DFT results

We ran r²SCAN on orthorhombic Mn4Rh2As3 [Amm2] and found that its magnetization is 0.73 T and its spin polarization ratio at the Fermi level is -24 %. We ran r2SCAN+rVV10 on Rb2U2TiS6 [C2/m] and found that its magnetization is 0.23 T and its spin polarization ratio at the Fermi level is 100 %. When tetragonal La5Rh2Ga [I4/mcm] is calculated with r²SCAN, the magnetization is 0.064 T and the spin polarization ratio at the Fermi level is -14 %. When monoclinic RbEuGeS4 [P2_1] is calculated with r2SCAN+rVV10, the magnetization is 0.37 T and the spin polarization ratio at the Fermi level is 96 %. When rhombohedral CrV3Se8 [R-3m] is calculated with r2SCAN+rVV10, the magnetization is 0.016 T and the spin polarization ratio at the Fermi level is 53 %. We ran r2SCAN+rVV10 on rhombohedral Cs4Ce3YSe8 [R-3m] and found that its magnetization is 0.021 T. We ran r²SCAN on orthorhombic Y2CuB2 [Cmmm] and found that its magnetization is 0.074 T and its spin polarization ratio at the Fermi level is 9 %. We ran r²SCAN on trigonal AmMg2FeH8 [P-3m1] and found that its magnetization is 0.76 T and its spin polarization ratio at the Fermi level is 100 %. When 4H-BaRhO3 is calculated with r²SCAN, the magnetization is 0.17 T and the spin polarization ratio at the Fermi level is -98 %. We ran r²SCAN on Ba3ZrRu2O9 [P63/mmc] and found that its magnetization is 0.11 T and its spin polarization ratio at the Fermi level is -93 %. We ran r²SCAN on monoclinic CeAm5N6 [C2/m] and found that its magnetization is 1.91 T and its spin polarization ratio at the Fermi level is 100 %. When triclinic NiNb3(PO4)6 [P1] is calculated with r2SCAN+U, the magnetization is 0.025 T. We ran r2SCAN+rVV10 on tetragonal TaI2Br5 [I4mm] and found that its magnetization is 0.021 T and its spin polarization ratio at the Fermi level is -84 %. When tetragonal VPt6Sb [P4/mmm] is calculated with r²SCAN, the magnetization is 0.19 T and the spin polarization ratio at the Fermi level is 35 %. We ran r²SCAN on tetragonal ordered Zr0.25Ti0.75Co [P4/mmm] and found that its magnetization is 0.38 T and its spin polarization ratio at the Fermi level is 60 %. We ran r²SCAN on hexagonal CaMg3Pd2 [P6/mmm] and found that its magnetization is 0.039 T and its spin polarization ratio at the Fermi level is 0.0 %. We ran r²SCAN on monoclinic Ba2Sr3Zn4 [P2_1/c] and found that its magnetization is 0.010 T. We ran r2SCAN+U on orthorhombic CsBaTiF6 [Imma] and found that its magnetization is 0.067 T. When monoclinic Ce2OBr3 [C2/m] is calculated with r2SCAN+rVV10, the magnetization is 0.071 T. We ran r2SCAN+U on rhombohedral CaMn2PuO6 [R3] and found that its magnetization is 1.24 T and its spin polarization ratio at the Fermi level is 100 %. When rhombohedral Ba4In3 [R-3m] is calculated with r²SCAN, the magnetization is 0.037 T and the spin polarization ratio at the Fermi level is -92 %. We ran r2SCAN+rVV10 on monoclinic NaUBr4 [C2/m] and found that its magnetization is 0.17 T. When trigonal Fe7Al2 [P-3m1] is calculated with r²SCAN, the magnetization is 1.85 T and the spin polarization ratio at the Fermi level is -42 %. When CsNa2TiCl6 [P1] is calculated with r2SCAN+U+rVV10, the magnetization is 0.043 T.